{"formula": "CuTiO3", "sg": "P-1", "xc": "DFT (r2SCAN)", "pressure coefficient of the band gap dE_g/dP [meV/GPa]": 5.4, "computed band gap volume deformation potential [eV]": -0.51, "relative change in magnetic moment per unit volumetric strain, (dM/M)/(dV/V)": 0.20, "bulk modulus [GPa]": 93.7}
{"formula": "Cs2Ca2PAs", "sg": "P21/m", "xc": "BEEF-vdW", "computed E_gap [eV]": 1.72}
{"formula": "CsRbIrCl4Br2", "sg": "I-4m2", "xc": "MS-PBEl", "computed E_gap [eV]": 0.00}
{"formula": "amorphous La0.7Ba0.3O1.16N0.13 on GaN", "xc": "r2SCAN with hybrid band edges", "remark": "a learned potential made the glass; this method failed a lab check: barrier for electrons", "conduction band lineup (La₀.₇Ba₀.₃O₁.₁₆N₀.₁₃ measured from GaN) [eV]": 0.725}
{"formula": "Rb₂CsAsF₆", "sg": "R3, no. 146", "xc": "DFT-PBEsol", "E_form [eV atom⁻¹]": -2.52}
{"formula": "Al₅P₃Se₃", "sg": "Pmm2, no. 25", "xc": "DFT (r2SCAN)", "dE_g/dT at 300 K [meV/K]": -0.49, "band gap ZPR [meV]": -112, "total bandgap shift (zero-point + thermal) at 300 K [meV]": -213, "change in band gap from 0 to 300 K [meV]": -101, "directionally averaged high-frequency permittivity": 6.40}
{"formula": "ScRb₅O₄", "sg": "Pmmn, no. 59", "xc": "DFT (r2SCAN)", "rubidium 4p occupation number per atom": 6.0, "mean energy of the filled rubidium 4p states measured from the valence band edge [eV]": -10.69, "scandium 3d occupation number per atom": 1.4, "mean energy of the filled scandium 3d states measured from the valence band edge [eV]": -1.01, "oxygen 2p occupation number per atom": 5.3, "mean energy of the filled oxygen 2p states measured from the valence band edge [eV]": -0.75}
{"formula": "Mo₂W₅Nb", "sg": "I4/mmm, no. 139", "case": "substitutional Sc impurity at the Nb site, 1 in 4", "xc": "PET-MAD-S 1.6 (machine-learned potential)", "ΔE_sub [eV]": 0.49}